Computed values

- hexagonal Ba3CrN3 in #176, wavelength: 633, thickness: 10: r2SCAN+rVV10 reflectance at 633 nm 23 %, plasmonic quality −ε1/ε2 at 633 nm 0.00, lightness L* 58, redness a* -4, yellowness b* 4, chroma C* 6